AlB$_{3}$N$_{4}$ (Amm2); HSE06; mass density: 3.314 g/cm3; average nearest-neighbor distance: 1.578 Å; cell length a: 2.661 Å; b lattice parameter: 6.470 Å; cell length c: 6.720 Å; average of the 4 shortest interatomic distances from the B site: 1.607 Å
Hf$_{2}$SbTe$_{2}$ (R-3m); r2SCAN+rVV10; E$_{F}$-referenced center of mass of the occupied Te 5s partial DOS: -11.59 eV; occupation n_5p per Te atom: 4.3; E$_{F}$-referenced center of mass of the occupied Te 5p partial DOS: -3.17 eV
cadmium arsenate (P2$_{1}$/c), Cl atom occupying an O lattice site (Cl$_{\mathrm{O}}$), 4e site at (0.12, 0.56, 0.11), most favorable growth conditions for the defect; r2SCAN with HSE06 band edges; ΔH$_{f}$ (E$_{F}$ = E$_{VBM}$ + E$_{g}$/2): 0.75 eV
BeHg$_{3}$S$_{4}$ (P-43m); PET-OMAD-S (machine-learned potential); bulk modulus K: 66 GPa
Mn$_{2}$CoGe (F-43m); r²SCAN; min. Mn–1NN distance: 2.577 Å; maximum distance from Mn to its first-shell neighbors: 2.577 Å
Na$_{2}$Co$_{3}$Cl$_{8}$ (R-3m); HSE06; theoretical electronic band gap: 4.32 eV
Rb$_{4}$Ca$_{3}$Br$_{10}$ (I4/mmm); r2SCAN+rVV10; bulk modulus K: 21 GPa
C$_{12}$H$_{11}$NO$_{4}$ (P-1); r2SCAN+rVV10; E$_{hull}$: 259 meV/atom; cohesive energy per atom: 5.05 eV atom⁻¹; mass density: 1.52 g/cm3
Sc9Hf2Zr (Immm), -2.25% uniaxial strain along [010], other dimensions held; SevenNet-0 (machine-learned potential); lowest zone-centre optic mode frequency (negative when imaginary): 50.59 1/cm
calcium selenogallate (Fddd), Li atom occupying a Ca lattice site (Li$_{\mathrm{Ca}}$), 16g position, fractional coordinates 0.12, 0.12, 0.37, growth environment where the defect forms most readily; r2SCAN with HSE06 band edges (remark: further charges may be stable); formation energy E$_{f}$ of the defect with charge 0 for a Fermi level at the top of the valence band: 1.34 eV; formation energy E$_{f}$ of the defect with charge -1 for a Fermi level at the top of the valence band: 1.77 eV
Tl$_{4}$SnTe$_{3}$ (I4/mcm); r2SCAN+rVV10; elastic constant C$_{11}$: 58.5 GPa; elastic constant C$_{12}$: 22.9 GPa; elastic constant C$_{13}$: 23.2 GPa; elastic constant C$_{33}$: 49.0 GPa; elastic constant C$_{44}$: 20.8 GPa; elastic constant C$_{66}$: 18.3 GPa
NaCa$_{3}$RuO$_{6}$ (R-3c); r²SCAN; E$_{hull}$: 0.0 meV/atom; cohesive energy per atom: 5.25 eV atom⁻¹; mass density: 4.15 g/cm3
C4H8CuN4O8 (C2/c); r2SCAN+rVV10; elastic constant C$_{44}$: 19.7 GPa; elastic constant C$_{55}$: 20.5 GPa; elastic constant C$_{66}$: 11.4 GPa; elastic constant C$_{15}$: 11.2 GPa; elastic constant C$_{25}$: -3.4 GPa; elastic constant C$_{35}$: -0.1 GPa
InAlN2 (Pmc21), N 1s core level, reference: TiN, in space group 225; r²SCAN; E$_{B}$ measured from E$_{VBM}$: 395.06 eV; core-level shift (CLS): -2.11 eV; initial-state term of the binding energy shift ΔE$_{B}$: -2.94 eV; final-state contribution to the core-level shift: 0.83 eV
Fr$_{3}$Am(PO$_{4}$)$_{2}$ (P-3m1); r²SCAN; Bader volume averaged over Fr sites: 36.5 Å^3; Bader volume averaged over Am sites: 18.2 Å^3; Bader volume averaged over P sites: 2.8 Å^3; Bader volume averaged over O sites: 16.7 Å^3
Ti5TaFe4 (P4/mmm); r²SCAN; density of states at the Fermi level with spin-orbit coupling: 0.37 per eV per atom; cohesive energy with SOC: 5.08 eV atom⁻¹
In2CrF8 (C2/m); r2SCAN+U; magnetization M: 0.36 μ_B/atom
Y$_{6}$AsBi$_{3}$Sb$_{2}$ (C2); PBEsol; near-Fermi-level density of states (DOS, window half-width ≈ 0.4 eV): 0.181 states/eV per atom
Rh2Cu3 (R-3m); r²SCAN; magnetization M: 0.00 μ_B/atom
La$_{3}$Pt$_{3}$Ga (C2/m); r²SCAN; first-neighbor distance r(Pt–Ga): 2.50 Å; first-neighbor distance r(La–Pt): 3.00 Å
Sc$_{4}$MgC$_{2}$Te (P-6m2); r²SCAN; orbital-resolved DOS at E$_{F}$ for Sc 3d (eV⁻¹ per Sc atom): 0.45; orbital-resolved DOS at E$_{F}$ for C 2p (eV⁻¹ per C atom): 0.028; orbital-resolved DOS at E$_{F}$ for Te 5s (eV⁻¹ per Te atom): 0.003; orbital-resolved DOS at E$_{F}$ for Te 5p (eV⁻¹ per Te atom): 0.27
LaCF (C2/m); r²SCAN; hyperbolic bandwidth: 2.03 eV; mean imaginary dielectric constant ε₂ due to interband transitions at wavelengths of 800 to 2500 nm: 2.3
In$_{3}$Sb (P6$_{3}$/mmc); r2SCAN+rVV10; volume-normalized absorption cross section of a small nanosphere in water (400–700 nm): 4.8 μm²/μm³; volume-normalized absorption cross section of a small nanosphere in water (700–1350 nm): 1.5 μm²/μm³
Ru(0001)–TiO2-terminated SrTiO$_{3}$(001) (cubic perovskite structure) interface; r2SCAN+rVV10 (remark: this method failed a lab check: a work of adhesion's change between two substrates); separation work: 1.93 J/m^2; W$_{ad}$ (capped at 2γ_metal): 1.93 J/m^2; Young–Dupré contact angle: 114 deg